trigonal RbLi₂Sc₃O₆(011̄4) surface (P3̄m1); band alignment in G0W0 (on r2SCAN's bands); surface IP (G0W0): 6.03 eV; E_vac − E_CBM (G_0W_0): 0.06 eV